Calculated properties

thortveitite (Sc2Si2O7) (C2/m)
functional: DFT-r2SCAN
lattice thermal conductivity along the most conductive direction at room temperature (BTE, r2SCAN): 9.84 W/(m·K)